First-principles data

SevenNet-l3i5 (machine-learned potential) run on Nb2Ta2ZrHf3Ge4 (space group C2) finished: conventional cell volume (24 atoms) = 443.6 Å³
r²SCAN run on LaSc3Pt2 (space group Pmc21) finished: conventional cell volume (12 atoms) = 268.9 Å³, volume per atom = 22.41 Å³